Simulation summary

| Formula | Space group | Theory | ΔE_hull [meV per atom] | E_coh [eV atom⁻¹] | Calculated density [g/cm3] |
|---|---|---|---|---|---|
| vanadium pentafluoride | Pnma | r2SCAN+rVV10 | 10 | 4.50 | 2.96 |